formula & space group & case & method & remark & result \\
\hline
Ag8InGa4 & C2/m & - & r2SCAN & - & minimum Ag–Ga interatomic distance 2.83 Å; minimum Ag–In interatomic distance 2.92 Å \\
In2AlP3 & No. 44 & - & r2SCAN & - & enthalpy of formation -0.49 eV/atom \\
Ti6C4P & Cmcm & - & r2SCAN & - & n(Ti 3d) per atom summed over filled states 2.8; occupied Ti 3d band center relative to the Fermi level -2.83 eV; n(C 2p) per atom summed over filled states 3.4; occupied C 2p band center relative to the Fermi level -3.36 eV; n(P 3p) per atom summed over filled states 3.9; occupied P 3p band center relative to the Fermi level -4.16 eV \\
C14H14BrNO5 & No. 4 & F substituting for O, crystallographic site 2a located at 0.46, 0.91, 0.18 & r2SCAN+rVV10 with HSE06 band edges & - & zero-phonon energy for electron capture at a centre of charge +1 2.47 eV; reorganization energy for electron capture by the q = +1 defect 0.66 eV; ⟨ħω⟩ (e⁻ capture, initial q = +1) 133 meV; classical electron capture barrier ΔE_b (initial charge +1) 1.24 eV; PL peak position for radiative electron capture by the +1 charge state 1.81 eV; full width at half maximum of the emission band at 300 K for electron capture at charge +1 0.70 eV \\
TiRu6Ga5 & No. 65 & - & r2SCAN & - & minimum Ru–Ga interatomic distance 2.56 Å; minimum Ti–Ru interatomic distance 2.63 Å \\
LaCoRuSi2 & No. 119 & - & r2SCAN & - & orbital-resolved DOS at E_F for La 5d (eV⁻¹ per La atom) 0.83; orbital-resolved DOS at E_F for La 4f (eV⁻¹ per La atom) 0.077; orbital-resolved DOS at E_F for Co 3d (eV⁻¹ per Co atom) 0.58; orbital-resolved DOS at E_F for Ru 4d (eV⁻¹ per Ru atom) 0.44; orbital-resolved DOS at E_F for Si 3p (eV⁻¹ per Si atom) 0.28 \\
Sc2NbPd9 & No. 123 & - & r2SCAN & - & wavelength of the reflectance dip 530 nm; reflectivity at the bottom of the spectral dip 57 % \\
SrSnV2O8 & No. 164 & - & r2SCAN & - & energy separation between the two highest valence bands 0.10 eV \\
ZrRh3(100)/NdB3O6(10-1) & - & - & r2SCAN+rVV10 with HSE06 band edges & this method failed a lab check: a barrier's change between two metals on one substrate; 4f levels left out & electron Schottky barrier 3.33 eV; hole Schottky barrier 4.12 eV \\
HfZr2Pd4Sb4 & No. 121 & - & HSE06 + SOC & - & undoped electrical conductivity over relaxation time at 600 K 0.0026 ×10¹⁸ per Ω m s; undoped electrical conductivity over relaxation time at 900 K 0.071 ×10¹⁸ per Ω m s \\
MgTaN2 & No. 141 & - & r2SCAN & - & enthalpy of formation -1.29 eV/atom \\
K3CeF7 & No. 8 & - & r2SCAN + SOC & - & electronic band gap at the r2SCAN+SOC level 3.21 eV \\
ThNBr & P4/nmm & interstitial Th & r2SCAN+rVV10 with HSE06 band edges & - & zero-phonon energy for electron capture at a centre of charge +4 2.34 eV; reorganization energy for electron capture by the q = +4 defect 0.45 eV; ⟨ħω⟩ (e⁻ capture, initial q = +4) 44 meV; lower limit of the Huang-Rhys parameter for electron capture at q = +4 10.1; classical electron capture barrier ΔE_b (initial charge +4) 2.00 eV; PL peak position for radiative electron capture by the +4 charge state 1.89 eV \\
Au2AgSn & No. 160 & keeping the Au2CuSn lattice & HSE12+SOC & - & electronic density of states near the Fermi level (within about 0.2 eV) 0.240 states/eV per atom; ⟨v_F⟩ 12.71 10⁵ m/s \\
C10H9ClN4OS & No. 2 & - & r2SCAN+rVV10 & - & distance to the convex hull 299 meV per atom; atomization energy per atom 4.85 eV/atom; volumetric mass density 1.65 g/cc \\
SrLaAlO4 & I4mm & holes & r2SCAN + SOC & - & maximum S²σ/τ at 300 K 28 ×10¹⁰ W/(m K² s); maximum S²σ/τ at 600 K 52 ×10¹⁰ W/(m K² s); maximum S²σ/τ at 900 K 63 ×10¹⁰ W/(m K² s) \\
Sr2Cu4SnGe3 & P-4m2 & - & r2SCAN & - & elastic modulus c11 133 GPa; elastic modulus c12 37.2 GPa; elastic modulus c13 57.4 GPa; elastic modulus c33 125 GPa; elastic modulus c44 42.8 GPa; elastic modulus c66 37.5 GPa \\
LaB3O6 & No. 14 & - & HSE06 & - & computed smallest valence-to-conduction band separation at the same k-point 6.93 eV; computed band gap in the presence of spin-orbit coupling 6.89 eV \\
ZrCu2P2 & No. 164 & - & r2SCAN & - & unscreened Drude plasma frequency ħω_p 2.74 eV; smallest principal Drude plasma energy ħω_p 2.48 eV; lowest-energy plasmon 19.11 eV; solar absorptivity of the opaque material 52 %; visible light transmittance of a 10 nm film 26 %; hyperbolic bandwidth 0.00 eV \\
Fr2NbOF5 & No. 107 & - & r2SCAN & - & principal EFG component V_zz at the Fr site 4.38 ×10²¹ V/m²; electric field gradient asymmetry η at the francium nucleus 0.16; principal EFG component V_zz at the Nb site -12.2 ×10²¹ V/m²; electric field gradient asymmetry η at the niobium nucleus 0.00; magnitude of e²qQ/h at the Nb site 94.5 MHz; frequency of the uppermost Nb NQR line 15.8 MHz \\
Bi2GeTe4(0001) on top of InP(111)A, fit 2 & - & - & r2SCAN+rVV10 with HSE06 band edges & - & barrier height for holes going from Bi2GeTe4 to InP -0.539 eV; barrier height for electrons going from InP to Bi2GeTe4 -1.58 eV \\
Rb2AuBr & No. 166 & keeping the Rb2AuCl lattice & HSE06 & - & computed bandgap 3.27 eV \\
ScPdZn & No. 189 & - & r2SCAN & - & unscreened Drude plasma frequency ħω_p 3.56 eV; smallest principal Drude plasma energy ħω_p 3.25 eV; lowest-energy plasmon 11.92 eV; negative of the ratio of the real to the imaginary part of the permittivity at 633 nm 0.46; solar absorptivity of the opaque material 37 %; visible light transmittance of a 10 nm film 30 % \\
ZrIrGa2 & No. 63 & - & r2SCAN & - & mean atomic volume 16.6 Å³ per atom \\